compound & space group & case & theory & remark & maximum zone-center phonon frequency (no LO-TO splitting) [1/cm] \\
\hline
Sc2Si4O11 & P-1 & - & DFT-r2SCAN & without LO-TO splitting & 1167 \\
tetragonal CaNiRuGe$_2$ & I$\bar{4}$m2 & - & MACE-MPA-0 (machine-learned potential) & without LO-TO splitting & 230 \\
tetragonal Li$_2$InGaSe$_4$ & I$\bar{4}$ & with the lattice vectors of Li$_2$InGaS$_4$ & DFT-PBEsol & without LO-TO splitting & 490 \\
Al3NP2 & P3m1 & at 5 GPa & DFT-PBEsol & without LO-TO splitting & 693 \\
WVS₄ & Amm2 & at the lattice parameters of NbWS₄ & r²SCAN+D3(BJ) & without LO-TO splitting & 428 \\
NaNb3Cl8 & R-3m & - & DFT-r2SCAN & has imaginary modes; without LO-TO splitting & 373 \\
tetragonal SrCu$_2$ & I4$_1$/amd & - & PET-MAD-S 1.6 (machine-learned potential) & without LO-TO splitting & 194 \\
perovskite Ti$_3$AlC & - & under uniaxial strain of +2.25% in the [110] direction & DFT-PBEsol & without LO-TO splitting & 715 \\